Calculated properties

| Formula | Space group | Theory | Formation energy [eV atom⁻¹] |
|---|---|---|---|
| Sr₂CaB₂O₆ | C2/c, no. 15 | hybrid DFT (HSE06) | -2.97 |
| γ-TiH | P42/mmc | DFT (r2SCAN) | -0.42 |
| Cs4YbSn3Se9 | R3 | r2SCAN+rVV10 | -1.15 |
| PtLaBa | P4/nmm, no. 129 | BLYP | -0.90 |
| Cr₂S₂IBr | Pmm2, no. 25 | r2SCAN+rVV10 | -0.96 |
| AuRhMg₄ | P4/mmm, no. 123 | SCAN+rVV10 | -0.55 |
| CuAgCa₂P₂ | P-6m2, no. 187 | PET-MAD-S 1.6 (machine-learned potential) | -0.90 |
| Sn₅In₂₄ | I-43m, no. 217 | DFT (r2SCAN) | 0.04 |